{"compound": "InAl3Sb4", "space_group": "Amm2", "method": "PBE", "volume of the unit cell [Å³]": 506.7, "number of atoms in the cell": 16}
{"compound": "orthorhombic Sc₂SbS", "space_group": "Pmmn, no. 59", "method": "PBEsol", "volume of the unit cell [Å³]": 168.2, "number of atoms in the cell": 8}